Simulation summary

PBEsol+DMFT at 600 K, paramagnetic run on sarcopside-type Fe3(PO4)2 finished: largest instantaneous local moment along one axis by DMFT = 3.90 μB, paramagnet's largest lasting local moment along one axis by DMFT = 3.90 μB